Calculated properties

Compound	Symmetry	Theory	Result
Lu2ZrO2I4	P3m1, trigonal	r²SCAN	smallest splitting between the lowest and next conduction bands near the conduction band minimum 0.96 eV; minimum VB1–VB2 splitting over states near the VBM 3.00 eV; ⟨mh*⟩ parallel to the layers (r²SCAN) 0.42 m_e
NaTiON	Pmmn, orthorhombic	r²SCAN	smallest splitting between the lowest and next conduction bands near the conduction band minimum 1.92 eV; minimum VB1–VB2 splitting over states near the VBM 0.53 eV; larger of the average electron and hole effective masses 0.64 m_e
Si12O23	P1, triclinic	r²SCAN	smallest splitting between the lowest and next conduction bands near the conduction band minimum 0.65 eV; minimum VB1–VB2 splitting over states near the VBM 1.29 eV; splitting between the spin-up and spin-down conduction band minima 0.00 eV; abs(Ev↑ − Ev↓) 0.00 eV; larger of the average electron and hole effective masses 0.88 m_e; heavier-to-lighter carrier mean effective mass ratio 1.11
LaInOI2	P4/nmm, tetragonal	r²SCAN	smallest splitting between the lowest and next conduction bands near the conduction band minimum 0.28 eV; minimum VB1–VB2 splitting over states near the VBM 0.44 eV; ⟨mh*⟩ parallel to the layers (r²SCAN) 0.65 m_e